| Crystal | Symmetry | System | Theory | Remark | Result | observed |
|---|---|---|---|---|---|---|
| Cs3As2Cl9 | R3m | - | r2SCAN+rVV10 | - | density 3.51 g/cm³; energy above competing phases 10 meV/atom; cohesive energy 3.04 eV/atom | - |
| SnO2 | C2/m | - | DFT-HSE06 | - | computed least direct gap 3.01 eV; density 5.99 g/cm³; energy above competing phases 151 meV/atom | SnO2 (P42/mnm): band gap 3.6 eV (bulk); SnO2 (tetragonal, hexagonal or orthorhombic): density 6.95 g/cm³ |
| MgCN2 | R-3m | (0001) biaxial strain, ε∥ = +2.4%, ε⊥ = 0 | MACE-MPA-0 (machine-learned potential) | - | energy relative to the unstrained cell 9.470 meV/atom; mean in-plane stress, positive in tension 5.181 GPa | - |
| MgMnAs | P4/nmm | - | DFT-r2SCAN | - | density 4.93 g/cm³; cohesive energy 3.09 eV/atom; states at Fermi level 0.44 per eV per atom | - |
| Mn2O3(OH) | C2/m | - | r2SCAN+U | - | magnetic moment 0.0 μB per atom | - |
| PbCdSSe | R3m | neutral S interstitial, 28-atom cell | r2SCAN+rVV10 | - | largest shift of a host atom 0.703 Å | - |
| ordered Mg0.5Zn0.5O | R-3m | +1.6% [1-100] uniaxial strain, lateral dimensions fixed | DFT-PBEsol | without LO-TO splitting | highest zone-center phonon 524 cm⁻¹ | - |
| PrFe2B6 | Cmmm | - | DFT-PBE | - | bulk modulus 207 GPa | - |